Calculated properties

formula & space group & method & remark & result \\
\hline
In$_4$Sb$_2$S$_9$ & P$\bar{3}$c1 & r²SCAN & - & magnetic moment per formula unit 0.00 μB \\
MnGeSb$_2$O$_8$ & Cmmm & GGA-PBEsol & not the ground state & total moment μ$_{tot}$ 4.71 μB per formula unit \\
AlSeBr & P3m1 & r2SCAN+D4 & - & magnetic moment per formula unit 0.00 μB \\
Fe$_2$LiF$_6$ & P4$_2$nm & r2SCAN+U & - & total magnetic moment per formula unit 0.00 μB \\
NiPSe & Pbca & r²SCAN & the magnetic order is undecided & magnetic moment 0.00 μB per formula unit \\
Ir$_4$Fe$_2$Mn & I4/mmm & r²SCAN & - & net moment per formula unit 0.00 μB \\
Pd$_3$TmH & P6$_3$/mmc & r²SCAN & 4f moments left out & total spin moment per formula unit 0.00 μB \\
Pd$_2$MgDy$_2$ & P4/mbm & r²SCAN & 4f moments left out & total magnetic moment per formula unit 0.00 μB \\
TlCsF$_2$ & P4mm & r2SCAN+rVV10 & - & magnetic moment 0.00 μB per formula unit \\
FeVO4 & Cmcm & r²SCAN & other calculations of this phase find no net moment & total magnetic moment per formula unit 5.00 μB \\
Sr$_2$Na & C2/m & r²SCAN & - & net magnetic moment 0.00 μB per formula unit \\
BiLuF$_6$ & P$\bar{6}$ & r2SCAN+rVV10 & - & net moment per formula unit 0.00 μB \\
Cs2V2Br5Cl & Amm2 & HISS & not the ground state & total magnetic moment 6.0 μB/formula unit \\
double perovskite lanthanum nickel manganite & P2$_1$/c & r2SCAN+U & - & total spin moment 5.0 μB per formula unit \\
zirconium monocarbide (ZrC) & P6$_3$/mmc & GGA-PBE & - & total moment μ$_{tot}$ 0.00 μB per formula unit \\
Mn4GeTe5 & R-3m & HSE & not the ground state & net magnetic moment 20.0 μB per formula unit \\
Fe2Co3Ge & P-3m1 & MVS & - & magnetic moment per formula unit 10.83 μB \\
ZnSr$_2$SiS$_5$ & Pbca & r²SCAN & - & total spin moment 0.00 μB/formula unit \\
Tl$_2$Zn$_2$PdHf$_8$ & I4/mmm & r²SCAN & - & total magnetic moment per formula unit 0.00 μB \\
Cu3In2FeS6 & C2 & HSE & not the ground state & net moment per formula unit 5.00 μB \\
Li$_3$O$_3$N & Amm2 & r²SCAN & - & total spin moment 0.00 μB/formula unit \\
FeYF$_6$ & Fm$\bar{3}$m & LDA & other calculations of this phase find no net moment & net moment m per formula unit 5.00 μB \\
Pu$_2$Br$_2$Cl$_3$ & C2/m & r2SCAN+rVV10 & - & total magnetic moment 11.00 μB/formula unit \\
Sr$_3$KN$_8$ & P4/mmm & r2SCAN+rVV10 & - & magnetic moment per formula unit 0.67 μB \\
Rh$_3$Sr$_2$O$_8$ & C2/m & r²SCAN & - & net magnetic moment 0.00 μB/formula unit \\
Al$_2$TlKO$_4$ & Pbca & r²SCAN & - & magnetic moment 0.00 μB per formula unit \\
RhAcSi & P2$_1$3 & r²SCAN & - & total magnetic moment 0.00 μB/formula unit \\
HB$_3$O$_5$ & P2$_1$ & GGA-PBE & - & total moment μ$_{tot}$ 0.00 μB per formula unit \\
NbV$_2$RuO$_8$ & C2/m & vdW-DF-C09 & another spin order may be lower & net moment m per formula unit 0.57 μB \\
Ca$_4$SrBa & P2/m & r²SCAN & - & magnetic moment per formula unit 0.00 μB \\
Cr$_2$NiFe$_3$O$_8$ & C2/m & r²SCAN & another spin order may be lower & magnetic moment 3.30 μB per formula unit \\
SnZr & P4/mmm & r²SCAN & - & magnetic moment 0.00 μB per formula unit \\